Calculated properties

Formula, Symmetry, System, Method, Remark, Kinetic barrier to dissociation of surface-bound NH3 with the r2SCAN meta-GGA [eV]
CaSmGa, P63/mmc, (11-24) slab, r2SCAN, "on (11−24), next to Ca and Sm", 0.52